Ni4MgCa2P3 (space group P-4m2) by DFT-r2SCAN -> energy above hull 98 meV/atom, cohesive energy 4.23 eV/atom, states at Fermi level 0.53 per eV per atom, unenhanced Sommerfeld coefficient 12.4 mJ/(mol K²), density 4.84 g/cm³
FeAl (iron monoaluminide) (space group P4/mmm) by DFT-r2SCAN -> isochoric heat capacity (50 K) 6.6 J/(mol K), isochoric heat capacity (100 K) 21.2 J/(mol K), isochoric heat capacity (200 K) 38.2 J/(mol K), isochoric heat capacity (298 K) 44.0 J/(mol K), isochoric heat capacity (600 K) 48.2 J/(mol K), isochoric heat capacity (1000 K) 49.4 J/(mol K)
AuVS2 (space group R-3m), at 15 GPa by PBEsol+DMFT -> electronic heat capacity coefficient γ 4.788 mJ/(mol K²)
In4AuCa5 (space group P4/mmm) by DFT-r2SCAN -> energy above hull 23 meV/atom, cohesive energy 2.96 eV/atom, states at Fermi level 0.46 per eV per atom, unenhanced Sommerfeld coefficient 10.7 mJ/(mol K²), density 5.22 g/cm³, formation energy with spin-orbit coupling -0.621 eV/atom